According to r2SCAN, TmCrGe [No. 174] has a cell volume (Z = 9) of 526.0 Å³ and a volume per atom of 19.48 Å³.
At the r2SCAN level, Zr5As3O [No. 193] shows a cell volume (Z = 2) of 307.6 Å³.
At the PBEsol level, Ca2BiBr [R-3m] shows a cell volume (hexagonal axes, Z = 3) of 379.7 Å³.
At the r2SCAN+U level, PbV2O7 [No. 167] shows a cell volume (hexagonal axes) of 1058 Å³, a number of formula units Z of 6 and a volume per atom of 17.63 Å³.
At the r2SCAN+rVV10 level, MgIrRuMnC [No. 47] (remark: not the ground state) shows a cell volume of 65.32 Å³ and a number of formula units Z of 1.
At the WC level, Ga2Se2Te [No. 109] shows a cell volume (20 atoms) of 567.0 Å³.
At the r2SCAN level, cadmium diarsenide (CdAs2) [No. 98] shows a cell volume (12 atoms) of 305.4 Å³ and a volume per atom of 25.45 Å³.
At the r2SCAN level, TiSnO4 [No. 8] shows a cell volume (36 atoms) of 407.2 Å³.
At the EAM (force field) level, molybdenum (Mo) [No. 72] (remark: doubtful: it relaxed to a cell whose proportions differ from the given one's by over 8%) shows a cell volume of 203.2 Å³ and a number of atoms in the cell of 12.
According to r2SCAN, TaCuGa2 [P4/mmm] has a cell volume (Z = 1) of 58.32 Å³.
According to PET-MAD-S 1.6 (machine-learned potential), Ta3NbC4 [No. 123] has a cell volume of 89.21 Å³ and a number of formula units Z of 1.
At the r2SCAN level, Bi3AlO6 [No. 36] shows a cell volume of 598.4 Å³ and a number of formula units Z of 4.
At the r2SCAN level, La6AuZn [No. 139] shows a cell volume of 521.6 Å³ and a number of atoms in the cell of 16.
According to r2SCAN, Zr2Fe3Ni4 [No. 12] has a cell volume of 239.2 Å³, a number of formula units Z of 2 and a volume per atom of 13.29 Å³.
At the r2SCAN level, BaCa2Y6O12 [P-6] shows a cell volume of 304.9 Å³ and a number of atoms in the cell of 21.
According to r2SCAN+rVV10, AgSbCl6 [No. 84] has a cell volume (Z = 2) of 404.0 Å³.
According to MS-B86bl, Pt6Al8Si [No. 148] has a cell volume (hexagonal axes) of 713.9 Å³ and a number of formula units Z of 3.
According to CHGNet 0.3.0 (machine-learned potential), D022-TiGa3 [No. 139] has a cell volume (Z = 2) of 128.0 Å³ and a volume per atom of 16.00 Å³.
According to PBEsol, BaCaSn [No. 129] has a cell volume of 223.7 Å³ and a number of atoms in the cell of 6.
At the r2SCAN level, Eu2(CN2)F2 [No. 139] shows a cell volume of 208.7 Å³ and a number of atoms in the cell of 14.
According to LDA, LiIr2Sn [No. 225] has a cell volume (16 atoms) of 230.1 Å³.
At the MACE-MPA-0 (machine-learned potential) level, ordered PbS0.5Se0.5 [No. 123] shows a cell volume (4 atoms) of 115.3 Å³.
According to r2SCAN, Pt2SnSb [No. 187] has a cell volume of 82.16 Å³ and a number of formula units Z of 1.
At the r2SCAN level, Pt4Si7 [No. 215] shows a cell volume (Z = 1) of 184.7 Å³.